α-strontium metasilicate (C2/c, no. 15) by MACE-MPA-0 (machine-learned potential) -> unit cell volume (Z = 12) 927.9 Å³, volume per atom 15.47 Å³
palladium (Pd) by DFT-PBEsol -> unit cell volume (4 atoms) 58.50 Å³, volume per atom 14.62 Å³
Ba2Pt2Ga2SnPbGe2 (C2, no. 5) by HSE12s -> unit cell volume 476.9 Å³, number of atoms in the cell 20
C3H3S2I (P-1, no. 2) by r²SCAN+D4 -> unit cell volume 317.5 Å³, number of atoms in the cell 18